Simulation summary

Within DFT-r2SCAN, In6Cu6Ca [Immm, #71] is found to have a λ⟨ω²⟩ (r2SCAN, with any SOC correction) of 63 meV², an ω_log (r2SCAN, with any SOC correction) of 12.4 meV and a Bc(0 K) of 0 mT.